DFT results

Compound; Space group; Theory; Remark; Result
HfTa2TiO8; Cmm2, #35; optB88-vdW+U; another spin order may be lower; magnetic moment 1.85 μB per formula unit
K8Li8Pb7AlF48; P312, #149; r2SCAN meta-GGA; the magnetic order is undecided; magnetic moment 1.00 μB/formula unit
L10 FeNi; P4/mmm; SCAN; -; magnetic moment per formula unit 3.48 μB
ScHfZrN3; Imm2, #44; r2SCAN meta-GGA; -; net moment per formula unit 0.00 μB
LiAgS; Fddd, #70; r2SCAN+rVV10; -; magnetic moment per formula unit 0.00 μB
D022 Mn3Ga; I4/mmm, #139; DFT-LDA; -; total magnetic moment 0.91 μB per formula unit
arsenic trisulfide; P31, #144; r2SCAN+rVV10; -; magnetic moment 0.00 μB/formula unit
IrTe3; P-31m, #162; rev-vdW-DF2; -; total magnetic moment 0.00 μB/formula unit
Pb3TiO5; P21, #4; r2SCAN+rVV10; -; magnetic moment 0.00 μB per formula unit
BiAu17Al18S36; Amm2, #38; B3LYP; -; total spin moment per formula unit 0.00 μB
Cd5Te4Cl2; C2, #5; r2SCAN+rVV10; -; net moment 0.00 μB/formula unit
Cu24Al7Sb; Pm-3m, #221; DFT-LDA; -; net magnetic moment 0.00 μB per formula unit
Fe2GaMoO6; R3, #146; r2SCAN+U; -; total magnetic moment per formula unit 3.0 μB
NiIr2Se5; Cmcm, #63; r2SCAN+rVV10; -; total magnetic moment per formula unit 0.00 μB
YPdF7; P21; r2SCAN meta-GGA; -; total magnetic moment per formula unit 0.00 μB
V3CrMn; Cmcm, #63; r2SCAN meta-GGA; -; M_tot per f.u. 0.2 μ_B